At the PBE+D3(BJ) level, a two-dimensional crystal of BiSbTe3 [R3m, rhombohedral] (2-layer slab) shows a cleaving energy of 0.47 J m-2.
According to PBE+D3(BJ), a two-dimensional crystal of WSSe [P-3m1, trigonal] (2-layer slab) has a cleaving energy of 0.62 J m-2.
At the PBE+D3(BJ) level, a two-dimensional crystal of 1T-platinum diselenide (3-layer slab) shows a cleaving energy of 0.72 J m-2.
At the PBE+D3(BJ) level, a two-dimensional crystal of rhombohedral molybdenum disulphide (2-layer slab) shows a cleaving energy of 0.55 J m-2.